| formula | space group | functional | intensity reflection coefficient at 450 nm [%] | intensity reflection coefficient at 550 nm [%] | intensity reflection coefficient at 633 nm [%] | intensity reflection coefficient at 650 nm [%] |
|---|---|---|---|---|---|---|
| SrAg5Al7 | Imm2 | DFT (r2SCAN) | 67 | 66 | 66 | 66 |
| Pt$_{3}$Sr$_{3}$Zn | Cmcm | DFT (r2SCAN) | 39 | 42 | 45 | 46 |